Simulation summary

formula, symmetry, system, method, hole deformation potential Ξ_h [eV]
LaPdBi, F-43m, "temperature: 300, bands: hse06, carriers: holes, doping: 19", "strained cells' levels (r2SCAN, without spin-orbit coupling)", 1.2